Simulation summary

TaMoTe4, Bi-for-Te substitution (site 2 of 4) in a sheet, site fraction 1/24 by r2SCAN meta-GGA => density of electronic states g(E) within roughly 0.4 eV on either side of the Fermi level 0.368 states/eV per atom
Nb2Mo2S5Se3 (P1), Te substituting for Se (site 1 of 3), 1 in 6 by rMS-RPBEl => density of electronic states g(E) within roughly 0.4 eV on either side of the Fermi level 0.555 states/eV per atom
ordered HfTa1.5Nb1.5C4 (C2/m), N-for-C substitution (next to 1 Hf, 2 Nb and 3 Ta), with 12.5% nitrogen by BLYP => density of electronic states g(E) within roughly 0.4 eV on either side of the Fermi level 0.300 states/eV per atom
ordered Sn0.25Ge1.75C (P3m1) by LAK => density of electronic states g(E) within roughly 0.4 eV on either side of the Fermi level 0.128 states/eV per atom
L12 ZrRh3 by r2SCAN+D3(BJ)+SOC => density of electronic states g(E) within roughly 0.4 eV on either side of the Fermi level 0.851 states/eV per atom
SrCaNb2O6 (Pmn21), +2.25% uniaxial strain along [010] by r2SCAN meta-GGA => density of electronic states g(E) within roughly 0.4 eV on either side of the Fermi level 0.304 states/eV per atom, energy relative to the unstrained structure 3.304 meV/atom, σ (uniaxial, tension positive) 3.972 GPa
CoCu3 (Cmcm), parallel magnetic moments by DFT-LDA => density of electronic states g(E) within roughly 0.4 eV on either side of the Fermi level 0.760 states/eV per atom, DOS spin polarization near EF -52.85 %, max. atomic spin moment ms 1.326 Bohr magnetons
CaCoGa4 (P21/m) by GGA-PBEsol => density of electronic states g(E) within roughly 0.4 eV on either side of the Fermi level 0.518 states/eV per atom
Ni8As2P (C2/m) by SOGGA => density of electronic states g(E) within roughly 0.4 eV on either side of the Fermi level 0.581 states/eV per atom
ordered Mo0.5W0.5B2 (R3m), SL with (m, n) = (1, 1) by r2SCAN+rVV10 => density of electronic states g(E) within roughly 0.4 eV on either side of the Fermi level 0.276 states/eV per atom
Nb6CN2 (P-31m) by HSE06 hybrid DFT => density of electronic states g(E) within roughly 0.4 eV on either side of the Fermi level 0.279 states/eV per atom, Voigt–Reuss–Hill shear modulus 132.3 GPa, Young's modulus (Voigt–Reuss–Hill average) 342.9 GPa, elastic modulus C11 451.7 GPa, elastic modulus C12 194.5 GPa, elastic modulus C13 189.4 GPa
RuCo2Ni3Al6 (I4mm), neutral Ni vacancy (site 2 of 3), supercell size: 24 atoms by GAM => density of electronic states g(E) within roughly 0.4 eV on either side of the Fermi level 0.481 states/eV per atom, DOS spin polarization near EF -8.08 %, net spin magnetization integrated over the cell 3.514 Bohr magnetons, max. atomic spin moment ms 0.890 Bohr magnetons
Fe3B (Pnma), under biaxial strain of +2% in the (010) plane by HSE06 hybrid DFT => density of electronic states g(E) within roughly 0.4 eV on either side of the Fermi level 0.286 states/eV per atom, DOS spin polarization near EF -28.43 %, max. atomic spin moment ms 2.969 Bohr magnetons
MnFe8Pt2Pd (Amm2), shear strain of +2.25% between the [001] and [010] directions by GGA-PBEsol (remark: not the ground state; doubtful: the cells may differ in a second way, such as a distortion that only some of them made, so their differences needn't come from the stated change) => density of electronic states g(E) within roughly 0.4 eV on either side of the Fermi level 1.229 states/eV per atom
SrZr2Pt2 (I4/mmm), neutral Sr vacancy, supercell size: 25 atoms by HSE06 hybrid DFT => density of electronic states g(E) within roughly 0.4 eV on either side of the Fermi level 0.481 states/eV per atom
MgLaSn (P-62m), Zr-for-La substitution, site fraction 1/9 by HSE12s => density of electronic states g(E) within roughly 0.4 eV on either side of the Fermi level 0.674 states/eV per atom
Sc6CoAg2 (Amm2), Zr-for-Sc substitution (site 2 of 4), site fraction 1/18 by r2SCAN meta-GGA => density of electronic states g(E) within roughly 0.4 eV on either side of the Fermi level 1.272 states/eV per atom
Ga4AlN4P (Imm2), neutral N-on-P antisite, supercell size: 50 atoms by HSE06 hybrid DFT => density of electronic states g(E) within roughly 0.4 eV on either side of the Fermi level 0.003 states/eV per atom
HfTa2Pt2S10 (P-1), neutral Hf interstitial, 30-atom cell by rVV10 => density of electronic states g(E) within roughly 0.4 eV on either side of the Fermi level 0.321 states/eV per atom
La6NO5 (C2/m), Sr substituting for La (site 1 of 2), 1 in 18 by GGA-PBEsol => density of electronic states g(E) within roughly 0.4 eV on either side of the Fermi level 0.405 states/eV per atom
NbCo2 (Fd-3m), Sc-for-Nb substitution, site fraction 1/8 by HSE06 hybrid DFT => density of electronic states g(E) within roughly 0.4 eV on either side of the Fermi level 0.518 states/eV per atom, DOS spin polarization near EF 18.44 %
FePt3Ni2 (P1), Cm ordering by HSE06 hybrid DFT => density of electronic states g(E) within roughly 0.4 eV on either side of the Fermi level 0.337 states/eV per atom, DOS spin polarization near EF -27.08 %, max. atomic spin moment ms 3.534 Bohr magnetons
Rh3Pt3Au2Zn4 (I4/mmm), -0.8% uniaxial strain along [001] by GGA-PBEsol => density of electronic states g(E) within roughly 0.4 eV on either side of the Fermi level 0.719 states/eV per atom, energy relative to the unstrained structure 0.168 meV/atom, σ (uniaxial, tension positive) -0.386 GPa
Sc3As2Bi (P63/mmc), on the lattice of Sc3P2Bi by TASK => density of electronic states g(E) within roughly 0.4 eV on either side of the Fermi level 0.265 states/eV per atom